[r²SCAN] radium beryllium fluoride (Ra2BeF6) in P-3m1: cell volume (9 atoms) = 127.6 Å³